With r2SCAN, we obtain for NaCaBO3 in P63/mmc a crystal density of 2.61 g cm⁻³ and a cohesion energy of 5.70 eV/atom.